Calculated properties

Formula; Space group; Functional; Remark; Result
Ca3P2; P-3m1; PET-MAD-S 1.6 (machine-learned potential); -; "unit cell volume (5 atoms) 132.3 Å³; volume per atom 26.46 Å³"
zirconium(IV) selenide; #164; PET-OMat-S+D3(BJ) (machine-learned potential); -; unit cell volume (Z = 1) 73.13 Å³
LiBiCl2Br2; #65; r²SCAN+rVV10; -; "unit cell volume 339.4 Å³; number of formula units Z 2"
WOSCl2; #44; vdW-DF3-opt2; -; unit cell volume (10 atoms) 234.8 Å³
Ba2LaFeS5; Fmmm; r2SCAN meta-GGA; -; "unit cell volume 1837 Å³; number of atoms in the cell 72; volume per atom 25.51 Å³"
Mo7Pt; #123; DFT (PBEsol); -; "unit cell volume (Z = 1) 123.0 Å³; volume per atom 15.37 Å³"
FePt2Ni; #123; EAM (force field); not the ground state; "unit cell volume 50.89 Å³; number of atoms in the cell 4; volume per atom 12.72 Å³"
Mn2Mo3O8; P63mc; r2SCAN meta-GGA; -; "unit cell volume 296.4 Å³; number of formula units Z 2"